193Ir Mössbauer spectroscopy of monoclinic Co₃Ir₂ in P2/c, #13 was studied in DFT (r2SCAN), where its mean isomer shift against Ir metal equals 0.68 mm/s.